{"formula": "CsRb2Au3P2", "sg": "R-3m", "xc": "SCAN", "unit cell volume (hexagonal axes, Z = 3) [Å³]": 714.8}
{"formula": "WO3", "sg": "Pm-3m", "xc": "PBE", "unit cell volume (Z = 1) [Å³]": 55.20, "volume per atom [Å³]": 13.80}
{"formula": "Cs4HgTeF4", "sg": "P3m1", "xc": "r²SCAN", "unit cell volume [Å³]": 882.3, "number of formula units Z": 3}
{"formula": "Be2InN2Cl", "sg": "P-6m2", "xc": "PET-MAD-S 1.6+D3(BJ) (machine-learned potential)", "unit cell volume (6 atoms) [Å³]": 65.71}